First-principles data

r2SCAN+rVV10 predicts that Ge7F16 (space group Cc) has a dNN(Ge–F) of 1.79 angstrom.

r2SCAN+rVV10 with HSE06 band edges gives the 2D heterostructure MgCl₂/GaTe a CBO (top layer − the bottom layer) of 1.70 eV.

DFT (r2SCAN) predicts that Sc₂FeAl₃ (space group R-3m, rhombohedral) has a main component Vzz of the EFG tensor at Al of -1.78 ×10²¹ V/m², a (Vxx − Vyy)/Vzz at the Al site of 0.09, an absolute value of the nuclear quadrupole coupling constant of aluminum of 6.31 MHz and a highest Al NQR frequency of 1.89 MHz.

r2SCAN with HSE06 band edges gives F on O's site in Hf3ZrO8 (space group P-1) (site 2i at 0.43 0.35 0.83, in the growth that favours it most) (remark: further charges may be stable) a formation energy (EF = Eg/2) of -1.45 eV.

DFT (r2SCAN) gives DyTi₂Ga₄ (space group I4/mmm, tetragonal) a Ga–Ga nearest-neighbor distance of 2.59 angstrom, a Ti–Ti nearest-neighbor distance of 2.77 angstrom and a dNN(Dy–Ga) of 2.88 angstrom.

DFT (r2SCAN) predicts that Ni8Al2Sb (space group C2/m) has an unscreened plasma frequency of 4.15 eV, a root-mean-square Fermi velocity of 3.09 ×10⁵ m/s, an interconnect figure of merit ρλ of 9.67 ×10⁻¹⁶ Ω m², a min. plasma freq. of 3.91 eV, a plasma frequency along the direction where it is highest of 4.47 eV and a resistivity × MFP along the best axis of 8.61 ×10⁻¹⁶ Ω m².

r2SCAN+rVV10 gives 1T'-TaTe₂ (space group C2/m, monoclinic) a K0 of 41 GPa.

DFT (r2SCAN) predicts that KTbP₄O₁₂ (space group P2₁, monoclinic) (remark: without LO-TO splitting) has a highest optical phonon frequency at Γ of 1336 cm-1.

DFT (r2SCAN) predicts that Y₂Rh₃GaSi₄ (space group P-4m2, tetragonal) has a mean atoms-in-molecules (AIM) charge on Y of 1.76 e, a mean atoms-in-molecules (AIM) charge on Rh of -1.53 e, a mean atoms-in-molecules (AIM) charge on Ga of 0.10 e and a mean atoms-in-molecules (AIM) charge on Si of 0.24 e.

r2SCAN+rVV10 predicts that Na₃Ba₂PaSe₆ (space group C2/m, monoclinic) has a theoretical Eg of 1.79 eV.

DFT (r2SCAN) predicts that TaV₃Ru₆ (space group P2₁/m, monoclinic) has a Fermi-level density of states g(EF) in the presence of SOC of 0.55 per eV per atom and a cohesive energy including spin-orbit coupling of 6.09 eV per atom.

DFT (r2SCAN) gives CoPt₁₂Zn₃ (space group P4/mmm, tetragonal) a largest sphere-integrated spin magnetisation of 2.34 μ_B.

DFT (r2SCAN) predicts that GaO (space group P41212) has an average vibrational frequency of the gallium atoms of 225 cm-1 and an average vibrational frequency of the oxygen atoms of 455 cm-1.

DFT (r2SCAN) predicts that LaMnSbO6 (space group P312) has an average sound velocity vm of 3.59 km/s, a maximum sound velocity over all directions of 7.11 km/s, a slowest speed of sound in any crystal direction of 2.62 km/s, a longitudinal acoustic impedance of the polycrystalline aggregate of 36.6 MRayl and a Cahill minimum thermal conductivity κ_min at 300 K of 1.08 W/m·K.

r2SCAN with HSE06 band edges predicts that Si on the Zn site in zincite (ZnO) (growth conditions giving the lowest defect formation energy) (remark: further charges may be stable) has a formation energy at the VBM for charge state +2 of -4.06 eV, a formation energy at the VBM for charge state +1 of -1.67 eV and a formation energy at the VBM for charge state 0 of 0.83 eV.

DFT (r2SCAN) predicts that WNi₄Cu (space group C2/m, monoclinic) has a Fermi-level density of states of 0.84 per eV per atom.